crystal & symmetry & functional & result \\
\hline
Zn2Cu2Pd & R-3m & LDA & volume of the unit cell (hexagonal axes, Z = 3) 185.8 Å³ \\
SiC3O8 & C2 & HSE06 & volume of the unit cell (24 atoms) 239.5 Å³; volume per atom 9.977 Å³ \\
La4PTe2S & P2/m & r2SCAN+rVV10 & volume of the unit cell (8 atoms) 239.3 Å³; volume per atom 29.91 Å³ \\
CaHF & F-43m & PBE+rVV10L & volume of the unit cell 162.0 Å³; number of formula units Z 4 \\
ZnZr3C & Pm-3m & PBEsol & volume of the unit cell (5 atoms) 89.27 Å³ \\
Mo7Mn2Zn3Mg3ON14 & P3m1 & r2SCAN & volume of the unit cell (30 atoms) 295.5 Å³ \\
Mg2Ba2AsPH2 & P31m & r2SCAN & volume of the unit cell (24 atoms) 525.3 Å³; volume per atom 21.89 Å³ \\
CuCd2GaTe4 & I-42m & PBEsol & volume of the unit cell (16 atoms) 484.5 Å³; volume per atom 30.28 Å³ \\
beta-GaS & - & vdW-DF-C09 & volume of the unit cell 172.4 Å³; number of atoms in the cell 8; volume per atom 21.56 Å³ \\
Ti2PbBaO6 & P4/mmm & AM05 & volume of the unit cell (Z = 1) 124.1 Å³ \\
Sn2CaO5 & C2/c & rigid-ion Morse (force field) & volume of the unit cell 455.2 Å³; number of atoms in the cell 32 \\
orthorhombic AgCNS & Pnnm & HSE06 & volume of the unit cell 347.7 Å³; number of atoms in the cell 16 \\
Cu & - & PET-OMat-S (machine-learned potential) & volume of the unit cell 47.13 Å³; number of atoms in the cell 4; volume per atom 11.78 Å³ \\
CdHgSeTe & Pmm2 & LDA & volume of the unit cell 122.0 Å³; number of formula units Z 1 \\
AgRuPu2 & P4/mmm & r2SCAN & volume of the unit cell (4 atoms) 89.04 Å³; volume per atom 22.26 Å³ \\
Sn3SiGe4 & P-43m & PBE & volume of the unit cell 223.3 Å³; number of formula units Z 1 \\